First-principles data

Q: What does DFT-r2SCAN give for TaHf₄N₅ in R3̄m?
A: The unit cell volume (hexagonal axes, Z = 3) is 340.8 Å³.

Q: What does DFT-PBEsol give for stannite CuZn2InS4 in I-42m?
A: The unit cell volume (16 atoms) is 319.4 Å³.

Task: estimate the vdW-DF2 result for WRuCN in I4₁md.
Answer: unit cell volume (16 atoms) 186.0 Å³

Q: What does BEEF-vdW give for Pb₃Sn₃S₂Te₄ in Pm?
A: The unit cell volume (12 atoms) is 398.1 Å³.